Computed values

We ran DFT (r2SCAN) on Ti6RhPt5 (space group C2/m) and found that its energy above the convex hull is 18 meV/atom, its cohesive energy is 6.12 eV per atom, its total DOS at the Fermi energy is 0.61 per eV per atom, its γ_band is 17.4 mJ/(mol K²), its density is 12.38 g/cm³ and its formation energy per atom including spin-orbit coupling is -0.948 eV per atom.
When SrAuAs2 (space group Cmcm) is calculated with DFT (r2SCAN), the energy above the convex hull is 122 meV/atom, the cohesive energy is 3.41 eV per atom, the total DOS at the Fermi energy is 0.39 per eV per atom, the γ_band is 3.72 mJ/(mol K²), the density is 7.64 g/cm³ and the formation energy per atom including spin-orbit coupling is -0.685 eV per atom.
When SrLaMg2 (space group P4/mmm) is calculated with DFT (r2SCAN), the energy above the convex hull is 35 meV/atom, the cohesive energy is 2.36 eV per atom, the total DOS at the Fermi energy is 0.79 per eV per atom, the γ_band is 7.44 mJ/(mol K²) and the density is 3.33 g/cm³.
When InAlPAs (space group P-4m2) is calculated with PET-OMAD-S (machine-learned potential), the frequency of the lowest Γ-point optical mode (negative values denote imaginary frequencies) is 54.16 cm-1, the mean linear thermal expansivity at 300 K is 3.443 ppm/°C, the mode-averaged Grüneisen parameter at T = 300 K is 0.449, the molar heat capacity at constant pressure and 300 K is 89.76 J/(mol K) and the entropy at 298.15 K is 121.60 J/(mol K).
We ran r2SCAN+rVV10 on La4SiTe3 (space group P2/c) and found that its energy above the convex hull is 1 meV/atom, its cohesive energy is 5.31 eV per atom, its total DOS at the Fermi energy is 0.43 per eV per atom, its γ_band is 8.16 mJ/(mol K²), its density is 6.06 g/cm³ and its formation energy per atom including spin-orbit coupling is -1.647 eV per atom.
When Sc6Fe3Zn3B2C (space group C2/m) is calculated with PBEsol+DMFT, the coefficient of the T-linear term in the electronic heat capacity is 33.55 mJ/(mol K²).
We ran r2SCAN+rVV10 on Sr3ThTe7 (space group Imm2) and found that its energy above the convex hull is 77 meV/atom, its cohesive energy is 4.15 eV per atom, its total DOS at the Fermi energy is 0.27 per eV per atom, its γ_band is 6.9 mJ/(mol K²), its density is 5.93 g/cm³ and its formation energy per atom including spin-orbit coupling is -1.446 eV per atom.
We ran PBEsol+DMFT on the (001) surface of CoTi2S4 (space group C2/m) (10.2 Å film) and found that its coefficient of the T-linear term in the electronic heat capacity is 17.983 mJ/(mol K²).
When CaCu3Ru4O12 (calcium copper ruthenate) (space group Im-3) is calculated with DFT (r2SCAN), the lattice vibrational entropy at 50 K is 14 J/(mol K), the lattice vibrational entropy at 100 K is 74 J/(mol K), the lattice vibrational entropy at 200 K is 230 J/(mol K), the lattice vibrational entropy at 298 K is 368 J/(mol K), the lattice vibrational entropy at 600 K is 670 J/(mol K) and the lattice vibrational entropy at 1000 K is 912 J/(mol K).
We ran DFT (r2SCAN) on La3MgCu3 (space group Cmcm) and found that its energy above the convex hull is 36 meV/atom, its cohesive energy is 3.73 eV per atom, its total DOS at the Fermi energy is 0.77 per eV per atom, its γ_band is 12.74 mJ/(mol K²) and its density is 6.20 g/cm³.
We ran DFT (r2SCAN) on CeMn2GeN (space group Cmcm) and found that its energy above the convex hull is 0.0 meV/atom, its cohesive energy is 4.68 eV per atom, its total DOS at the Fermi energy is 0.16 per eV per atom, its γ_band is 1.85 mJ/(mol K²) and its density is 6.91 g/cm³.
We ran DFT (r2SCAN) on ScZrPTe (space group R3m) and found that its energy above the convex hull is 68 meV/atom, its cohesive energy is 5.27 eV per atom, its total DOS at the Fermi energy is 0.18 per eV per atom, its γ_band is 1.68 mJ/(mol K²), its density is 5.64 g/cm³ and its formation energy per atom including spin-orbit coupling is -1.423 eV per atom.